First-principles data

chalcopyrite BeGeAs2, T/K = 600 by r2SCAN -> κL 20 W m-1 K-1, isotopically pure κph 21 W m-1 K-1, polycrystalline lattice thermal conductivity (100 nm grain size) 8.6 W m-1 K-1, lattice thermal diffusivity 10 mm²/s, constant-volume volumetric heat capacity ρc_v 2.01 MJ/(m³ K), anharmonic linewidth/frequency (heat-capacity-weighted, %) 0.71
orthorhombic zinc tetraborate (ZnB4O7) (space group Cmcm), T/K = 600 by r2SCAN -> lattice contribution to the thermal conductivity parallel to a 9.9 W m-1 K-1, lattice thermal conductivity along [010] 11 W m-1 K-1, lattice thermal conductivity κl in the c direction 11 W m-1 K-1